First-principles data

Crystal & Space group & Functional & Result \\
\hline
Nb2CAs MAX phase & P63/mmc & MACE-MPA-0 (machine-learned potential) & cell volume V 116.9 Å³; number of atoms in the cell 8 \\
SrNiF6 & R-3m & GGA-PBE & unit cell volume (hexagonal axes, Z = 3) 309.4 Å³ \\
TlBiSb & P-6m2 & r²SCAN & cell volume V (3 atoms) 91.68 Å³ \\
Ge5S2Se2Te & R3m & GGA-PBEsol & unit cell volume (hexagonal axes) 650.3 Å³; number of formula units Z 3; volume per atom 21.68 Å³ \\
Al3Be3Dy4As9 & P-3m1 & r²SCAN & cell volume 831.4 Å³; number of atoms in the cell 38 \\
TiCuS2 & P21/m & r2SCAN+rVV10 & unit-cell volume 132.1 Å³; number of atoms in the cell 8 \\
FeCo2Si & Fm-3m & r²SCAN & volume of the conventional unit cell 175.7 Å³; number of formula units Z 4 \\
SnZnLu & P63/mmc & MACE-MPA-0 (machine-learned potential) & unit-cell volume 131.1 Å³; number of atoms in the cell 6 \\